{"compound": "InVO4", "space_group": "Cmcm", "method": "SCAN", "unit cell volume [Å³]": 322.8, "number of formula units Z": 4}
{"compound": "Ni₃Pt", "space_group": "P6₃/mmc", "method": "DFT (PBEsol)", "cell volume V (Z = 2) [Å³]": 93.27}
{"compound": "Ba4Ge3O10", "space_group": "I4/mmm", "method": "r2SCAN meta-GGA", "volume of the conventional unit cell (Z = 2) [Å³]": 448.3}
{"compound": "Ti₂HfO₅", "space_group": "Cm", "method": "DFT (PBEsol)", "unit cell volume [Å³]": 370.1, "number of formula units Z": 4}
{"compound": "CaPtSn", "space_group": "P4/nmm", "method": "DFT (PBEsol)", "volume of the unit cell (Z = 2) [Å³]": 142.6, "volume per atom [Å³]": 23.76}
{"compound": "UCoAl4", "space_group": "P-62m", "method": "r2SCAN meta-GGA", "remark": "doubtful", "volume of the unit cell (18 atoms) [Å³]": 296.2, "volume per atom [Å³]": 16.45}
{"compound": "Al₈P₆SbAs", "space_group": "R3m", "method": "GFN1-xTB (tight binding)", "volume of the unit cell (hexagonal axes) [Å³]": 1055, "number of formula units Z": 3}
{"compound": "zinc-blende CdTe", "space_group": "F-43m", "method": "MS2", "unit cell volume (Z = 4) [Å³]": 273.9}